DFT results

At the r²SCAN level, VMnB2 (Pnma) shows an electronic DOS at the Fermi energy of 0.51 per eV per atom.

According to r²SCAN, Ni12CaP6 (R-3m) has an electronic DOS at the Fermi energy of 0.61 per eV per atom.

At the r²SCAN level, Tm2Fe3Si5 (P4/mnc) shows an electronic DOS at the Fermi energy of 0.29 per eV per atom.

According to r²SCAN, RhCu2Ge (Fmmm) has an electronic DOS at the Fermi energy of 0.52 per eV per atom.